Calculated properties

crystal & space group & system & functional & remark & result \\
\hline
amorphous 55.1HfO$_{2}$-36.8SrO-8.1La$_{2}$O$_{3}$ (mol%) & - & - & r²SCAN+rVV10 & a learned potential made the glass; this method failed its lab check; its conductivities tend to be low & Allen-Feldman thermal conductivity (600 K) 0.762 W/(m K) \\
I4/mmm K2MgH4(001) on P63mc CdS(10-10) & - & - & r²SCAN+rVV10 & - & work of separation 0.596 J/m²; shortest distance across 1.91 Å; interface dipole -3.15 eV \\
YMoN$_{3}$ & Cmcm, #63 & - & PBEsol & doubtful & mean electronic relative permittivity 9.791; long-wavelength refractive index (mean over directions) 3.129 \\
Ni$_{2}$GaO$_{4}$ & Fd$\bar{3}$m, #227 & neutral V$_{Ga}$ center, under gallium-rich conditions & r²SCAN+U & - & unrelaxed formation energy 8.23 eV; change of net moment -3 μB \\
In$_{2}$Ga$_{2}$S$_{3}$Se & P3m1, #156 & - & PET-MAD-S 1.6+D3(BJ) (machine-learned potential) & - & lowest optical phonon at the zone centre (negative if imaginary) 21.84 cm⁻¹ \\
PtS & P4$_{2}$/mmc, #131 & Se$_{S}$ center, at the chemical potential limit most favorable to the defect & r²SCAN with HSE06 band edges & - & formation energy with Fermi level at valence band top (charge 0) 0.21 eV \\
BaCaZnBi2 & Cmc21 & - & r²SCAN+rVV10 and r²SCAN & signs depend on the cell's orientation & piezoelectric strain coefficient (d15) 5.4 pC/N; piezoelectric strain coefficient (d24) 18.0 pC/N; piezoelectric strain coefficient (d31) 5.0 pC/N; piezoelectric strain coefficient (d32) 9.1 pC/N; piezoelectric strain coefficient (d33) -16.6 pC/N \\
Sr$_{3}$Ag$_{9}$Ga$_{2}$ & Immm, #71 & - & r²SCAN & - & nearest neighbours (Ag–Ga) 2.68 Å; nearest neighbours (Ag–Ag) 2.75 Å; nearest neighbours (Sr–Ag) 3.24 Å \\
C12H10Br2N2 & P21/c & - & r²SCAN+rVV10 & - & formation energy 0.0 eV per atom \\
Ba4IrGa3 & Pmm2 & - & r²SCAN & - & colour CIELAB (L*) 75; colour CIELAB (a*) -1; colour CIELAB (b*) 2; colour CIELAB (C*) 2 \\
Ba$_{0.5}$Sr$_{0.5}$S$_{3}$ & P$\bar{4}$2$_{1}$m, #113 & random mixed crystal & HSE06 & - & calculated band gap with spin-orbit coupling 2.50 eV; calculated gap bowing 0.01 eV \\
ZnSe$_{3}$O$_{9}$ & Cc, #9 & - & r²SCAN & - & mean Bader charge (Zn) 1.50 e; mean Bader charge (Se) 2.62 e; mean Bader charge (O) -1.04 e \\
MgNb$_{2}$O$_{4}$ & Pbcn, #60 & - & r²SCAN & - & formation energy -2.7 eV per atom \\
Ge3Se4 & C2/m & - & r²SCAN+rVV10 & - & elongation of the equilibrium shape 1.08; flatness of the equilibrium shape 1.17; share of the equilibrium shape on its main form of face 26 %; mean surface energy of the equilibrium shape 0.30 J/m²; formation energy of a 5 nm particle -0.105 eV per atom; sphericity of the equilibrium shape 0.91 \\
ScAlO$_{2}$Cl$_{2}$ & Pmm2, #25 & - & HSE06+BSE & - & binding energy of the lowest direct exciton 1.363 eV; energy of the lowest bright exciton 4.257 eV; refractive index at 589 nm with excitons 1.904 \\
amorphous 81.7SnO$_{2}$·11.2In$_{2}$O$_{3}$·7.1Ga$_{2}$O$_{3}$ & - & - & r²SCAN+rVV10 & a learned potential made the glass & density 6.53 g/cm³ \\
Rh(111) [Fm$\bar{3}$m]/BaAgP(11$\bar{2}$0) [P6$_{3}$/mmc] interface, fit 2 & - & - & r²SCAN+rVV10 with HSE06 band edges & this method failed a lab check: a barrier's change between two metals on one substrate & electron barrier 0.207 eV; hole barrier 0.528 eV \\
Ti$_{3}$Al$_{0.25}$Ge$_{0.75}$C$_{2}$ & P6$_{3}$/mmc, #194 & random mixed crystal & r²SCAN & - & mean nearest neighbour distances (Ti–Al) 2.80 Å; mean nearest neighbour distances (Ti–Ge) 2.77 Å; mean nearest neighbour distances (Al–Al) 3.04 Å; mean nearest neighbour distances (Al–Ge) 3.04 Å; mean nearest neighbour distances (Ge–Ge) 3.12 Å \\
(10$\bar{1}$0)-oriented Y$_{2}$CuAl$_{3}$ surface & P6$_{3}$/mmc, #194 & 9.5 Å slab & r²SCAN+D3(BJ)-ATM & - & density of states within about 0.2 eV of the Fermi level 0.682 states/eV per atom \\
Sr$_{7}$Mg$_{16}$RhP$_{16}$ & Cm, #8 & - & PBEsol & - & density 2.95 g/cm³; energy above competing phases 98 meV/atom; states at Fermi level 0.21 per eV per atom \\
Rh$_{4}$CuZn$_{3}$ & I4/mmm, #139 & - & r²SCAN & - & electrons per atom (filled shells, Rh 4d) 8.6; band centre from the Fermi level (filled shells, Rh 4d) -2.01 eV; electrons per atom (filled shells, Cu 3d) 9.7; band centre from the Fermi level (filled shells, Cu 3d) -2.59 eV; electrons per atom (filled shells, Zn 3d) 10; band centre from the Fermi level (filled shells, Zn 3d) -6.71 eV \\
BaAlO(BO$_{3}$) & P$\bar{6}$, #174 & - & r²SCAN+rVV10 & - & magnetic moment 0.0 μB per atom \\
MgCrPt6 & P4/mmm & - & r²SCAN & - & plasma frequency 3.91 eV; rms Fermi velocity 2.61 ×10⁵ m/s; resistivity times mean free path 10.4 ×10⁻¹⁶ Ω m²; lowest plasma frequency 3.38 eV; highest plasma frequency 4.15 eV; resistivity times mean free path along best axis 9.18 ×10⁻¹⁶ Ω m² \\
Mg$_{2}$SnGeN$_{4}$ & Pmn2$_{1}$, #31 & Mg$_{Sn}$ center, in equilibrium with the host's decomposition products & r²SCAN with HSE06 band edges & - & formation energy with Fermi level in mid gap 2.67 eV \\
TmAsS & Pnma, #62 & - & r²SCAN & - & mean phonon frequency (Tm) 106 cm-1; mean phonon frequency (As) 155 cm-1; mean phonon frequency (S) 256 cm-1 \\
Ra2MnCl6 & P21/c & - & r²SCAN+U+rVV10 & - & electrons per atom (filled shells, Mn 3d) 5.2; band centre from the valence band top (filled shells, Mn 3d) -2.69 eV; electrons per atom (filled shells, Cl 3p) 5.7; band centre from the valence band top (filled shells, Cl 3p) -2.11 eV \\
Ru2ZnP & Cmcm & 99Ru Mössbauer spectrum & r²SCAN & - & isomer shift against Ru metal (Ru) -0.59 mm/s; quadrupole coupling (Ru) -0.14 mm/s; field gradient Vzz (Ru) -1.77 ×10²¹ V/m²; field gradient's asymmetry (Ru) 0.63 \\
PaTaC2 & Pnma & (101) surface & r²SCAN & - & surface energy 2.6 J/m² \\
InTaS$_{2}$ & P6$_{3}$/mmc, #194 & - & HSE06 & - & calculated band gap 0.0 eV \\
Ag$_{2}$WTe$_{4}$ & I$\bar{4}$2m, #121 & - & r²SCAN+rVV10 & - & density 6.926 g/cm³; mean distance to the nearest neighbour 2.631 Å; lattice constant a 6.128 Å; lattice constant c 11.62 Å; mean distance from the Te site to its 3 nearest neighbours 2.686 Å \\
IO$_{2}$ & P2$_{1}$/c, #14 & - & r²SCAN+rVV10 & - & electron mass (at 8° from [10−1]) 0.66 m_e; electron mass (along b) 1.3 m_e; electron mass (at 3° from [101]) 1.7 m_e \\
NpIrAl4Si2 & P4/mmm & - & r²SCAN & - & states at the Fermi level per eV per atom of its element (Np 6d) 0.27; states at the Fermi level per eV per atom of its element (Np 5f) 0.63; states at the Fermi level per eV per atom of its element (Ir 5d) 0.068; states at the Fermi level per eV per atom of its element (Al 3p) 0.17; states at the Fermi level per eV per atom of its element (Si 3p) 0.13 \\